DFT results

Electrons in Y2Se3 (Fddd) was studied in HSE06 with spin–orbit coupling, where its peak relaxation-time-normalized power factor at room temperature equals 11 ×10¹⁰ W/(m K² s), its peak relaxation-time-normalized power factor at 600 K equals 28 ×10¹⁰ W/(m K² s) and its peak relaxation-time-normalized power factor at 900 K equals 45 ×10¹⁰ W/(m K² s).

Y3C2 (R-3m) was studied in r2SCAN+rVV10, where its E_f equals -0.4 eV/atom.

Co3NiCu6 (R3m) was studied in r²SCAN (remark: the magnetic order is undecided), where its magnetization M equals 0.0 μ_B/atom.

ordered MgS0.5Te0.5 (No. 160) was studied in PET-OMAD-S (machine-learned potential), where its E_f equals -1.1 eV/atom.

Rb2PbO3 (Pnma) was studied in r²SCAN, where its C11 equals 109 GPa, its C12 equals 15.4 GPa, its C13 equals 31.9 GPa, its C22 equals 71.8 GPa, its C23 equals 31.8 GPa and its C33 equals 59.8 GPa.

Within r²SCAN, CaLaNS (No. 160) is found to have a ratio of bulk to shear moduli (K/G) of 2.10, a P-wave velocity VP of 5.53 km/s, a transverse wave speed cT of 2.99 km/s, an average sound velocity of 3.33 km/s, a Debye temp. of 361 K and a minimum lattice thermal conductivity of 0.85 W/m-K.

Within r²SCAN, Co2ZnGa5 (No. 84) is found to have a calculated E_gap of 0.0 eV.

Within GGA-PBEsol, NaLaIn2I6 (No. 146) (uniaxial strain ε = -4.5% along [0001]) is found to have a cell volume per atom of 42 Å³/atom.

LaFe9Si4 (No. 140) was studied in r2SCAN with spin–orbit coupling, where its μ₀M_spin equals 1.34 T.

Within r²SCAN, GdMgPd (No. 189) is found to have a ρ × λ (worst axis) of 24.9 ×10⁻¹⁶ Ω m² and a degree of spin polarization of the current of 7 %.

Within r²SCAN, MgPt7Bi2P2 (I4/mmm) is found to have a ratio of absorption cross-section to particle volume for a small sphere suspended in water at wavelengths of 400 to 700 nm of 13 μm²/μm³ and a ratio of absorption cross-section to particle volume for a small sphere suspended in water at wavelengths of 700 to 1350 nm of 4.2 μm²/μm³.

Within r²SCAN, EuRu2GeAs (No. 107) is found to have a ratio of absorption cross-section to particle volume for a small sphere suspended in water at wavelengths of 400 to 700 nm of 16 μm²/μm³ and a ratio of absorption cross-section to particle volume for a small sphere suspended in water at wavelengths of 700 to 1350 nm of 7.9 μm²/μm³.

Within r2SCAN+rVV10, the rock-salt MgO(100)/cubic ZnSe(110) interface is found to have a work of interfacial separation of 0.28 J/m², a shortest nearest-neighbour distance across the interface of 2.95 angstrom and an interface dipole potential step ΔV of -0.04 eV.

Within r²SCAN, ScNi3Si2 (No. 191) is found to have a dip position in the reflection spectrum of 420 nm and a reflectance R(λ_dip) of 41 %.

Sc2InSe (No. 160) was studied in optB86b-vdW, where its mean density of states in a window of roughly ±0.2 eV centred on EF equals 0.686 states/eV per atom and its mean carrier speed at the Fermi energy equals 3.265 10⁵ m/s.

NaSrRuO4 (No. 107) was studied in r2SCAN shifted to the HSE06 gap, where its calculated onset energy in excess of the band gap Eg equals 0.61 eV, its optical absorption edge at 10 μm⁻¹ (direct transitions only) equals 2.73 eV, its direct absorption coefficient at 589 nm equals 0.83 per μm and its ideal solar cell efficiency for a 0.5 μm thick absorber with direct absorption only equals 15.3 %.

Within r²SCAN, CaAu2In (No. 225) is found to have an average interband contribution to Im(ε) in the 800–2500 nm range of 50.

CaHf15O31 (No. 1) was studied in r²SCAN, where its Vzz at the Ca nucleus equals 5.46 ×10²¹ V/m², its Ca quadrupolar asymmetry parameter ηQ equals 0.34, its magnitude of e²qQ/h at the Ca site equals 5.39 MHz and its highest NQR transition frequency for Ca equals 1.14 MHz.

Within r2SCAN+rVV10 and r2SCAN, zinc aluminum telluride (No. 111) (remark: signs depend on the cell's orientation) is found to have a piezoelectric constant d14 of 2.2 pC/N and a piezoelectric constant d36 of 2.0 pC/N.

MgZn5O6 (No. 8) was studied in HSE, where its magnetization M equals 0.0 μ_B/atom.

Within HSE, LaYCrN4 (P21/m) is found to have a calculated Eg^dir of 2.45 eV and a calculated Eg (with SOC) of 2.41 eV.

Hole transport in Al2Te5 (No. 87) was studied in HSE06 with spin–orbit coupling, where its thermoelectric power at 900 K and a carrier density of 1e+18 cm⁻³ equals 739 μV K⁻¹, its thermoelectric power at 900 K and a carrier density of 1e+19 cm⁻³ equals 541 μV K⁻¹, its thermoelectric power at 900 K and a carrier density of 1e+20 cm⁻³ equals 343 μV K⁻¹ and its thermoelectric power at 900 K and a carrier density of 1e+21 cm⁻³ equals 146 μV K⁻¹.

amorphous Zn54Sn46 oxide was studied in r2SCAN with HSE06's shift (remark: a learned potential made the glass), where its n at 633 nm equals 2.074.

Within r2SCAN+rVV10, Cd2Ge2SbP3 (No. 5) is found to have a formation energy of the most stable exchange antisite pair of 0.92 eV.

Electrons in Ba2Ta2O7 (C2/m) was studied in r2SCAN with spin–orbit coupling, where its thermoelectric power at 600 K and a carrier density of 1e+18 cm⁻³ equals -506 μV K⁻¹, its thermoelectric power at 600 K and a carrier density of 1e+19 cm⁻³ equals -310 μV K⁻¹ and its thermoelectric power at 600 K and a carrier density of 1e+20 cm⁻³ equals -132 μV K⁻¹.

Within HSE, an As(Ga)-Se(As) pair in zincblende gallium arsenide (No. 216) (remark: shallow levels aren't counted) is found to have a most favorable charge state for all EF from VBM to CBM of 1 e.

Within r²SCAN, Sr2CeThN4 (No. 10) is found to have a minimum cerium–nitrogen bond distance d_min of 2.46 angstrom, a minimum thorium–nitrogen bond distance d_min of 2.49 angstrom and a minimum strontium–nitrogen bond distance d_min of 2.75 angstrom.

CdP6N12H4 (Cmce) was studied in r²SCAN, where its minimum nitrogen–hydrogen bond distance d_min equals 1.02 angstrom, its minimum phosphorus–nitrogen bond distance d_min equals 1.59 angstrom and its minimum cadmium–nitrogen bond distance d_min equals 2.38 angstrom.

TiSb (Cmcm) was studied in r²SCAN, where its magnetization M equals 0.0 μ_B/atom.

copper selenate (No. 15) was studied in r²SCAN, where its mean on-site interatomic force constant (IFC) for Cu equals 225 N/m, its mean on-site interatomic force constant (IFC) for Se equals 881 N/m and its mean on-site interatomic force constant (IFC) for O equals 268 N/m.

Within r2SCAN+rVV10, K5PPo (P4/mmm) is found to have a Vzz at the P nucleus of 2.69 ×10²¹ V/m², a P quadrupolar asymmetry parameter ηQ of 0.00, a Vzz at the Po nucleus of -10.3 ×10²¹ V/m² and a Po quadrupolar asymmetry parameter ηQ of 0.00.

The Pr(Sr) defect in strontium magnesium molybdate (No. 87) was studied in r2SCAN with HSE06 band edges (remark: further charges may be stable; Its formation energy is below zero at every Fermi level, so either the crystal takes up this defect in bulk, or a competing phase that would limit it isn't listed), where its 300 K emission peak width (FWHM) for capture of a VBM hole by the 0 charge state equals 0.61 eV.